Computed values

MACE-MPA-0 (machine-learned potential) predicts that HfNbO4 (space group I-4m2) has a cell volume V (Z = 2) of 165.3 Å³. rev-vdW-DF2 predicts that Sc2CrCo3 (space group P63/mmc) has a cell volume V (12 atoms) of 160.3 Å³. r²SCAN+rVV10 predicts that Pr4RuAg (space group F-43m) has a cell volume V (Z = 16) of 2682 Å³ and a volume per atom of 27.94 Å³. SevenNet-0 (machine-learned potential) gives YInHf2O7 (space group C2) a cell volume V (Z = 2) of 351.8 Å³ and a volume per atom of 15.99 Å³.